compound & symmetry & system & functional & remark & result \\
\hline
MgCsRbBr$_{2}$Cl$_{2}$ & I4mm, tetragonal & - & DFT-r2SCAN & - & one-third of the trace of the high-frequency dielectric tensor 2.695; long-wavelength index of refraction (isotropic average) 1.641; extraordinary minus ordinary refractive index -0.003 \\
Ir$_{5}$Ru$_{4}$ & I4/mmm, tetragonal & - & DFT-PBEsol & without LO-TO splitting & top zone-centre optical mode 243 cm-1 \\
C1b SnPtMn & - & - & PBEsol+DMFT at 600 K with a fixed double counting & - & proportion of states on the magnetic ions at the poorer edge of the DMFT band gap, defined as 0 if the gap is absent or set by a broad band 0.00 %; mean persistent Mn moment (DMFT) 3.90 μB \\
AlGa$_{3}$N$_{4}$ & Cm, monoclinic & (010) slab, 4.7 Å thick film & DFT-PBEsol & - & surface energy γ 2.10 J m⁻² \\
AlGa$_{2}$Au$_{4}$Y & R$\bar{3}$m, rhombohedral & - & DFT-r2SCAN & - & reflectance dip wavelength 430 nm; reflectivity at the bottom of the spectral dip 59 % \\
BiNiTe & P3m1, trigonal & In$_{\mathrm{Bi}}$, 1 out of 9 & PET-MAD-S 1.6 (machine-learned potential) & - & substitution energy 0.07 eV \\
BaPb2 & P63/mmc & - & DFT-r2SCAN & - & bulk elastic modulus 31 GPa \\
CuC$_{2}$NH$_{2}$Br & P$\bar{1}$, triclinic & mobile holes (h⁺) & r2SCAN+SOC & The undoped crystal's own electrons and holes change the coefficient by 10 μV/K or more up to 10¹⁹ per cm³ at 900 K, and the second set's often at heavier doping and lower temperature too. Those values hang on the gap, and on giving electrons and holes the same relaxation time. r2SCAN usually makes a gap too narrow. HSE06 gives these bands a gap of 2.04 eV & Seebeck coefficient α for a doping density of 1e+18/cm³ at room temperature 736 μV K⁻¹; Seebeck coefficient α for a doping density of 1e+19/cm³ at room temperature 538 μV K⁻¹; Seebeck coefficient α for a doping density of 1e+20/cm³ at room temperature 340 μV K⁻¹; Seebeck coefficient α for a doping density of 1e+21/cm³ at room temperature 149 μV K⁻¹ \\
Ta5Pt & Cmmm & (010) surface, 6.7 Å film & DFT-r2SCAN & - & average DOS within approximately ±0.2 eV of the Fermi level 1.160 states/eV per atom \\
(NH$_{4}$)$_{3}$KCu$_{2}$Cl$_{8}$·4H$_{2}$O & P$\bar{4}$, tetragonal & - & r2SCAN+U+rVV10 & - & Curie temperature (Tc) 2.0 K; mean-field ordering temperature 2.6 K; Θ$_{CW}$ 2.6 K; magnon energy bandwidth 2.4 meV; D$_{sw}$ 10 meV Å²; A$_{ex}$ 0.02 pJ/m \\
TbNd$_{2}$Na$_{3}$Se$_{6}$ & C2/m, monoclinic & - & r2SCAN+rVV10 & - & formation enthalpy -1.97 eV atom⁻¹ \\
Pr$_{4}$Na$_{5}$Ge$_{4}$O$_{16}$F & I$\bar{4}$, tetragonal & - & DFT-r2SCAN & 4f levels left out & energy above hull (E$_{hull}$) 3 meV per atom; ρ 4.92 g/cm³ \\
VTiHfSe$_{6}$ & Cm, monoclinic & uniaxial strain ∥ [010]: -1.5% & PBEsol+DMFT & - & maximum long-time d-shell magnetic moment in the paramagnetic phase 1.123 μB; highest instantaneous on-site magnetic moment of the d electrons 2.035 μB; quasiparticle mass enhancement 1/Z 1.831 \\
AgCrZrS4 & Cm & - & DFT-r2SCAN & - & band gap pressure coefficient -13.5 meV/GPa; calculated hydrostatic deformation potential of the gap (dE_g/dlnV) 0.65 eV; calculated dE_g^dir/d ln V 0.38 eV; logarithmic derivative of the magnetic moment with respect to volume 0.17; bulk modulus of elasticity 48.1 GPa \\
Pt$_{2}$CeGeSi & P4/nmm, tetragonal & - & DFT-r2SCAN & - & maximum ρλ over the transport axes 40.4 ×10⁻¹⁶ Ω m² \\
P63mc AlN(11-20) on P31c Si3N4(10-10) & - & - & r2SCAN+rVV10 & - & work of interfacial separation 2.51 J m⁻²; shortest nearest-neighbour distance across the interface 1.52 Å; interface dipole Δ -2.14 eV \\
PtRb$_{2}$Se$_{2}$ & Immm, orthorhombic & - & PET-OMat-S (machine-learned potential) & - & lowest Γ-point phonon frequency excluding acoustic modes (imaginary reported as negative) 45.21 cm-1 \\
ZnInSnSe4 & Imma & - & r2SCAN+rVV10 & - & electric field gradient V$_{zz}$ at Zn 0.69 ×10²¹ V/m²; quadrupole asymmetry parameter for zinc 0.23; absolute value of eQV_zz/h at the zinc nucleus 2.03 MHz; maximum zinc nuclear quadrupole resonance (NQR) frequency 0.602 MHz; electric field gradient V$_{zz}$ at In 1.66 ×10²¹ V/m²; quadrupole asymmetry parameter for indium 0.36 \\
AlIn$_{2}$Sb$_{3}$ & I$\bar{4}$m2, tetragonal & temperature: 600 K & r2SCAN+rVV10 & - & grain-interior phonon thermal conductivity parallel to a at 100 nm grain size 2.9 W/(m·K); lattice thermal conductivity along the b axis within a single 100 nm grain 2.9 W/(m·K); intragranular κ$_{lat}$ along the c axis (grain size 100 nm) 1.6 W/(m·K) \\
Co$_{2}$Fr$_{3}$F$_{7}$ & I4/mmm, tetragonal & - & r2SCAN+U shifted to the HSE06 gap & - & direct absorption edge (α = 1 μm⁻¹) 6.10 eV; calculated absorption edge offset above E$_{g}$ 0.95 eV; direct absorption edge (α = 10 μm⁻¹) 7.01 eV; direct contribution to the absorption coefficient at 589 nm 0.00 per μm; limiting efficiency of a 0.5-micrometre-thick solar cell based on the direct absorption spectrum 0.0 % \\
Cr$_{3}$Fe$_{2}$Pb$_{4}$Sb$_{3}$O$_{16}$ & Cm, monoclinic & - & r2SCAN+U & - & V/N 15.0 Å³/atom \\
CuLaAsO & P4/nmm, tetragonal & - & DFT-r2SCAN & - & bulk elastic modulus 84 GPa \\
Au$_{4}$SiSb & P$\bar{1}$, triclinic & - & DFT-HSE06 & - & calculated E$_{g}$ (with SOC) 0.00 eV \\
Hf$_{4}$CaSr$_{3}$O$_{12}$ & Pm, monoclinic & v$_{\mathrm{Hf}}$, 2c lattice site at (0.49, 0.25, 0.97) in reduced coordinates & r2SCAN with HSE06 band edges & - & zero-phonon line energy E$_{ZPL}$ for capture of an electron by the defect with charge 0 3.82 eV; E$_{rel}$ (e⁻ capture at q = 0) 3.29 eV \\
AuSr$_{2}$Ge & Amm2, orthorhombic & - & PET-OMAD-S (machine-learned potential) & - & V/N 28.8 Å³/atom \\
Ga$_{3}$LaCaOS$_{6}$ & P2$_{1}$, monoclinic & - & DFT-r2SCAN & signs depend on the cell's orientation & Pockels coefficient r$_{41}$ -1.12 pm/V; Pockels coefficient r$_{63}$ -0.96 pm/V; Pockels coefficient r$_{52}$ -0.96 pm/V; Pockels coefficient r$_{32}$ -0.84 pm/V; Pockels coefficient r$_{22}$ -0.39 pm/V; Pockels coefficient r$_{12}$ -0.36 pm/V \\
Al$_{8}$N$_{2}$P$_{4}$SbAs & Amm2, orthorhombic & uniaxial strain ∥ [001]: -0.75% & PET-OMat-S (machine-learned potential) & - & V/N 18.8 Å³/atom \\
C12H14O16Zn3 & P-1 & - & r2SCAN+rVV10 & - & single-crystal elastic constant C24 3.3 GPa; single-crystal elastic constant C25 6.0 GPa; single-crystal elastic constant C26 2.9 GPa; single-crystal elastic constant C34 11.7 GPa; single-crystal elastic constant C35 -29.4 GPa; single-crystal elastic constant C36 3.5 GPa \\
PaSc$_{2}$K$_{2}$Se$_{6}$ & C2/m, monoclinic & - & r2SCAN+rVV10 & - & splitting between the top valence band and the next same-spin band 1.71 eV; separation of the valence-band edges of the two spin channels 1.61 eV \\
Ta$_{4}$CSe$_{5}$ & C2/m, monoclinic & - & DFT-r2SCAN & - & V/N 19.4 Å³/atom \\
amorphous Zr$_{0.3333}$O$_{0.6667}$ & - & Na$_{\mathrm{i}}$, site average, Fermi energy at the valence-band edge, relative to body-centred cubic sodium & DFT-r2SCAN & the same calculation in HSE06 failed its lab check; a learned potential made the glass & formation energy in charge state +1 -3.32 eV; formation energy in charge state 0 0.37 eV \\
Ge4SSe2Te & Cmmm & - & SevenNet-0 (machine-learned potential) & without LO-TO splitting & top zone-centre optical mode 164 cm-1 \\